Calculated properties

Formula  Space group  Method  Remark  Result
Sm₂CuFeO₆  P2₁/c, No. 14  HSE06 hybrid DFT  -  unit cell volume (20 atoms) 226.2 Å³; volume per atom 11.31 Å³
yavapaiite-type BaMoP₂O₈  -  DFT (PBEsol)  -  cell volume 342.6 Å³; number of formula units Z 2
Ga₂CrTeO₈  Cmmm, No. 65  SevenNet-0 (machine-learned potential)  -  unit cell volume 258.0 Å³; number of formula units Z 2
LuCoC₂  Amm2, No. 38  r2SCAN meta-GGA  -  cell volume V 90.19 Å³; number of atoms in the cell 8; volume per atom 11.27 Å³
Ga4AlN5  I-4m2  DFT (PBE)  -  conventional cell volume 230.7 Å³; number of atoms in the cell 20
Zn₂Al  Cmmm, No. 65  PET-OMAD-S (machine-learned potential)  -  unit-cell volume 178.5 Å³; number of formula units Z 4
C₁₂H₄I₄O₂S₄  P-1, No. 2  optPBE-vdW  -  volume of the conventional unit cell (Z = 1) 461.3 Å³; volume per atom 17.74 Å³
W₃As₄  I4/mmm, No. 139  r2SCAN meta-GGA  -  cell volume 226.3 Å³; number of formula units Z 2
V₂Te₃Se  Pm, No. 6  r2SCAN+rVV10  -  unit cell volume (6 atoms) 146.6 Å³
Pd₂Cu₅  C2/m, No. 12  DFT (PBEsol)  -  unit cell volume 174.0 Å³; number of formula units Z 2
TaZn2  Fd-3m  PET-OMat-S (machine-learned potential)  -  unit cell volume 359.4 Å³; number of formula units Z 8
Ti4GeC2S  Amm2  DFT (PBEsol)  -  cell volume 201.1 Å³; number of atoms in the cell 16
Ba₃SeTe₂  Immm, No. 71  optPBE-vdW  -  cell volume V 501.1 Å³; number of formula units Z 2
PbSb  P-6m2, No. 187  TPSS  -  unit cell volume 58.02 Å³; number of formula units Z 1; volume per atom 29.01 Å³
TaFeNiAl  I-4m2, No. 119  r2SCAN meta-GGA  -  unit-cell volume (Z = 2) 105.3 Å³
PtHfTeSe₆  P-31c, No. 163  r2SCAN+rVV10  -  conventional cell volume (Z = 2) 454.5 Å³; volume per atom 25.25 Å³
anti-Ruddlesden-Popper Ca4Sb2O  I4/mmm  PET-OMAD-S (machine-learned potential)  -  unit-cell volume 346.8 Å³; number of atoms in the cell 14
Y2Pd2Ga3  C2/m  r2SCAN meta-GGA  -  unit cell volume (14 atoms) 264.9 Å³; volume per atom 18.92 Å³
LiYS2  I41/amd  SCAN  -  volume of the conventional unit cell (16 atoms) 327.9 Å³; volume per atom 20.50 Å³
CaZnBr₂  R-3m, No. 166  DFT-LDA  doubtful: it relaxed to a cell whose proportions differ from the given one's by over 8%  cell volume (hexagonal axes, Z = 3) 375.8 Å³
Pd2Co3  I4/mmm  r2SCAN meta-GGA  -  cell volume V (Z = 2) 125.6 Å³
cubic GeSe  -  rev-vdW-DF2  -  unit cell volume (8 atoms) 178.1 Å³
GaAlNP  P3m1, No. 156  DFT (PBE)  -  conventional cell volume (4 atoms) 61.82 Å³; volume per atom 15.45 Å³
AgScS2O8  C2/m  MACE-MPA-0 (machine-learned potential)  -  unit-cell volume 367.1 Å³; number of atoms in the cell 24